[r2SCAN meta-GGA] Ag₄Ga₃InLa₂ [P-4m2]: formation enthalpy = -0.41 eV per atom
[r2SCAN+rVV10] C₄H₆O₆ [P2₁]: formation enthalpy = -0.86 eV per atom
[PBEsol+D3(BJ)-ATM] AuGaU [P6₃/mmc]: formation enthalpy = -0.23 eV per atom
[r2SCAN+rVV10] C₁₉H₁₂CoN₄O₄ [Cc]: formation enthalpy = -0.18 eV per atom
[r2SCAN+D3(BJ)] S₂Se₄TaW₂ [P3m1]: formation enthalpy = -0.82 eV per atom
[r2SCAN meta-GGA] F₅InZn [C2/c]: formation enthalpy = -2.68 eV per atom
[r2SCAN+rVV10] CaNiSr [P2₁/m]: formation enthalpy = -0.02 eV per atom
[optB88-vdW] PtSi₃TiW [Amm2] (remark: doubtful: it includes the strain energy of another functional's geometry): formation enthalpy = -0.21 eV per atom
[r2SCAN meta-GGA] InSi₃Sr₄ [Pmm2]: formation enthalpy = -0.53 eV per atom
[r2SCAN meta-GGA] Cu12InGaSn2 [P-6m2]: formation enthalpy = -0.01 eV per atom
[GGA-PBEsol] SrCo3B [Imma]: formation enthalpy = 0.03 eV per atom
[r2SCAN+U+rVV10] serpentine Co₃H₄O₉Si₂ [P31m]: formation enthalpy = -1.83 eV per atom